Computed values

compound & symmetry & functional & result \\
\hline
monoclinic AgSnO5As & C2/c, No. 15 & r2SCAN meta-GGA & m$_{e}$* 0.32 m_0 \\
MnSrTlCl$_{6}$ & P$\bar{3}$ & HSE06 hybrid DFT & theoretical smallest direct band-gap energy E$_{g}$,dir 1.75 eV; theoretical band gap including spin-orbit coupling 1.65 eV \\